1. orthorhombic GaAsO4 (C2221, No. 20): the RPA on formation and cohesion (on r2SCAN's orbitals) RPA cohesive energy 4.29 eV per atom
2. In2Se2S (R3m): the RPA on formation and cohesion (on r2SCAN's orbitals) RPA cohesive energy 3.16 eV per atom
3. TlSr2CaCu2O7 (P4/mmm): the RPA on formation and cohesion (on r2SCAN's orbitals) RPA cohesive energy 4.20 eV per atom, energy of formation from the elements within the RPA -1.85 eV per atom
4. tetragonal Ru4Pt3 (I4/mmm, No. 139): the RPA on formation and cohesion (on r2SCAN's orbitals) RPA cohesive energy 6.18 eV per atom, energy of formation from the elements within the RPA -0.03 eV per atom